Simulation summary

Li-Ru-Ga compound LiRuGa2 [Fm-3m] / rev-vdW-DF2 / theoretical density: 7.47 g/cm3 / decomposition energy (negative if stable): 37 meV atom⁻¹ / D(EF): 0.41 per eV per atom
cobalt ditelluride [R-3m] / r2SCAN+rVV10 / theoretical density: 7.43 g/cm3 / decomposition energy (negative if stable): 48 meV atom⁻¹ / cohesion energy: 3.48 eV atom⁻¹ / D(EF): 0.44 per eV per atom; vs measured: CoTe2 (marcasite, Pnnm): density = 8 g/cm³ (from X-ray cell), cohesive energy = 3.1 eV per atom (atomization enthalpy at 298 K, emf cell)
L12 Cu3Al [Pm-3m] / DFT (r2SCAN) / theoretical density: 7.48 g/cm3 / decomposition energy (negative if stable): 11 meV atom⁻¹ / cohesion energy: 4.01 eV atom⁻¹ / D(EF): 0.28 per eV per atom
NaInW2O8 [P2/c] / DFT (r2SCAN) / theoretical density: 7.10 g/cm3 / decomposition energy (negative if stable): -31 meV atom⁻¹ / cohesion energy: 5.78 eV atom⁻¹; vs measured: density = 7.14 g/cm³ (X-ray density, X-ray diffraction)
YCo2Ge2 (yttrium cobalt germanide) [I4/mmm] / DFT (r2SCAN) / theoretical density: 7.54 g/cm3
V-Zn compound VZn2 [Fd-3m] / DFT-PBE / theoretical density: 7.28 g/cm3 / decomposition energy (negative if stable): 106 meV atom⁻¹ / cohesion energy: 2.48 eV atom⁻¹ / D(EF): 0.61 per eV per atom
rock-salt lanthanum monosulphide [Fm-3m] / DFT (r2SCAN) / theoretical density: 5.56 g/cm3 / decomposition energy (negative if stable): -132 meV atom⁻¹ / cohesion energy: 5.88 eV atom⁻¹ / D(EF): 0.59 per eV per atom; vs measured: density = 5.61 g/cm³ (cubic, 298 K), cohesive energy = 281.16 kcal/mol
LaOs2Si2 (lanthanum osmium silicide) [I4/mmm] / DFT (r2SCAN) / theoretical density: 10.64 g/cm3 / decomposition energy (negative if stable): -120 meV atom⁻¹ / cohesion energy: 6.66 eV atom⁻¹ / D(EF): 0.42 per eV per atom
Ca4Ni5N5 (calcium nickel nitride) [P4/m] / r2SCAN+rVV10 / theoretical density: 3.93 g/cm3 / cohesion energy: 4.59 eV atom⁻¹ / D(EF): 0.397 per eV per atom
LaRh3In2 [P6/mmm] / DFT (r2SCAN) / theoretical density: 9.36 g/cm3 / cohesion energy: 4.74 eV atom⁻¹ / D(EF): 0.72 per eV per atom
Pd2RhSe6 (palladium rhodium selenide) [R-3] / DFT (r2SCAN) / theoretical density: 7.15 g/cm3 / cohesion energy: 3.58 eV atom⁻¹ / D(EF): 0.25 per eV per atom
Mn3SiN4 [I-42m] / DFT (r2SCAN) / theoretical density: 4.77 g/cm3 / cohesion energy: 4.90 eV atom⁻¹ / D(EF): 0.248 per eV per atom